Computed values

At the MACE-MPA-0+D3(BJ) (machine-learned potential) level, Sr3TiSiO7 (space group I4mm) shows a unit cell volume (Z = 2) of 290.8 Å³. According to r2SCAN+SOC, Y4PoTe3 (space group Pm-3m) has a conventional cell volume (Z = 1) of 239.2 Å³ and a volume per atom of 29.90 Å³. At the DFT (r2SCAN) level, CaHgPH (space group R-3m) shows a cell volume V (hexagonal axes) of 452.3 Å³ and a number of atoms in the cell of 24. According to DFT (r2SCAN), La4Ti3O12 (space group R-3) has a conventional cell volume (hexagonal axes) of 702.8 Å³ and a number of formula units Z of 3. According to DFT (r2SCAN), BaNi3 (space group R-3m) has a unit cell volume (hexagonal axes, Z = 3) of 230.3 Å³. According to DFT (r2SCAN), WCoRh (space group Imm2) has a conventional cell volume (6 atoms) of 80.99 Å³. According to vdW-DF3-opt2, La2PBr2 (space group R-3m) has a unit cell volume (hexagonal axes, Z = 3) of 462.9 Å³ and a volume per atom of 30.86 Å³. At the PET-MAD-S 1.6 (machine-learned potential) level, AgCu2Sn (space group R-3m) shows a unit cell volume (hexagonal axes, 24 atoms) of 379.0 Å³. According to HSE06+D3, TaIBr3 (space group C2/m) has a unit cell volume (Z = 4) of 589.6 Å³. At the DFT (PBEsol) level, CoNi2In4 (space group R-3m) shows a cell volume (hexagonal axes) of 378.2 Å³ and a number of formula units Z of 3. At the DFT (PBE) level, rocksalt SnS (space group Fm-3m) shows a cell volume V of 202.4 Å³ and a number of atoms in the cell of 8. At the DFT (r2SCAN) level, Mg3ZnO4 (space group Pm-3m) shows a volume of the conventional unit cell of 75.28 Å³ and a number of atoms in the cell of 8. According to DFT (PBEsol), MoSTe (space group F-43m) has a volume of the conventional unit cell (Z = 16) of 1043 Å³. According to r2SCAN+D4, Ge16IF31 (space group P1) has a conventional cell volume (Z = 1) of 835.7 Å³. At the PBE+U level, Ba2MnSO6 (space group Fm-3m) shows a unit cell volume of 503.2 Å³ and a number of atoms in the cell of 40. At the DFT (r2SCAN) level, Na4CuAgAs2 (space group C2/m) shows a cell volume V (16 atoms) of 346.6 Å³. According to DFT (LDA), GeSi3 (space group P3m1) has a volume of the unit cell of 81.22 Å³ and a number of atoms in the cell of 4. According to DFT (r2SCAN), Ca16PtS15 (space group Im-3m) has a cell volume V (64 atoms) of 1482 Å³ and a volume per atom of 23.16 Å³. At the DFT (PBEsol) level, Sr2TiAlO6 (space group Fm-3m) shows a unit-cell volume (Z = 4) of 452.7 Å³. According to rVV10, As2Sb2S3Se3 (space group R3m) has a conventional cell volume (hexagonal axes) of 738.3 Å³, a number of formula units Z of 3 and a volume per atom of 24.61 Å³. At the DFT (PBEsol) level, SrNiTeO6 (space group P312) shows a unit cell volume of 118.7 Å³ and a number of formula units Z of 1. According to PET-MAD-S 1.6+D3(BJ) (machine-learned potential), HfSSe (space group P3m1) has a unit-cell volume of 70.93 Å³, a number of formula units Z of 1 and a volume per atom of 23.64 Å³. At the hybrid DFT (HSE06) level, LaCu3AlTc3O12 (space group R-3) shows a unit cell volume (hexagonal axes) of 624.0 Å³, a number of atoms in the cell of 60 and a volume per atom of 10.40 Å³. At the MACE-MPA-0 (machine-learned potential) level, Na2Hg2CaBi2 (space group R-3m) shows a unit cell volume (hexagonal axes) of 665.0 Å³ and a number of atoms in the cell of 21. At the r2SCAN+rVV10 level, CdZr(BO3)2 (space group R-3) shows a cell volume (hexagonal axes) of 325.8 Å³, a number of formula units Z of 3 and a volume per atom of 10.86 Å³. According to EAM (force field), PtAl7 (space group C2/m) has a cell volume of 251.2 Å³ and a number of formula units Z of 2. At the rigid-ion Morse (force field) level, t-ZrO2 (remark: doubtful) shows a volume of the conventional unit cell of 66.04 Å³ and a number of atoms in the cell of 6. At the PBE+D3(BJ) level, PbSn3O4 (space group P4mm) shows a volume of the unit cell of 145.6 Å³, a number of atoms in the cell of 8 and a volume per atom of 18.20 Å³. According to DFT (r2SCAN), NaTaN2 (space group I-42d) has a unit-cell volume (16 atoms) of 249.8 Å³. According to GFN1-xTB (tight binding), Ge5C3 (space group P-43m) has a unit cell volume (Z = 1) of 122.5 Å³. According to DFT (r2SCAN), Ca(OH)Cl·5H2O (space group C2) has a conventional cell volume (38 atoms) of 310.5 Å³. According to MACE-MPA-0 (machine-learned potential), Ba4Ni (space group Fdd2) has a conventional cell volume (40 atoms) of 2100 Å³ and a volume per atom of 52.50 Å³.